{"compound": "Br1 I1 K1", "space_group": "C2/m, #12", "method": "r2SCAN+rVV10", "heat of formation [eV atom⁻¹]": -1.3}
{"compound": "Al1 Hf1 Ir1 Ru1", "space_group": "F-43m, #216", "method": "HSE06", "heat of formation [eV atom⁻¹]": -1.2}